LDA run on Heusler VFe2Al finished: unit cell volume = 173.9 Å³, number of formula units Z = 4
PW91 run on In2NAs (P-4m2) finished: unit cell volume = 87.68 Å³, number of atoms in the cell = 4
r2SCAN run on YSc2O4 (Cmcm) finished: unit cell volume (28 atoms) = 332.4 Å³, volume per atom = 11.87 Å³
PBE0 run on ordered Sc0.875In0.125N (P4/mmm) finished: unit cell volume = 183.4 Å³, number of atoms in the cell = 16